First-principles data

Ho₃Er₃Ta₄B₂₀ (No. 191)
functional: r2SCAN+rVV10
density: 10.31 g/cc
decomposition energy ΔEd (compound minus competing phases): 1 meV/atom
DOS at the Fermi level: 0.13 per eV per atom

SiBi4Te7 (P-3m1), -0.75% biaxial strain in the (0001) plane
functional: SCAN
theoretical direct band gap: 0.582 eV